r²SCAN predicts that ScRh2Zn5 (#166) has a unit cell volume (hexagonal axes) of 700.8 Å³, a number of atoms in the cell of 48 and a volume per atom of 14.60 Å³.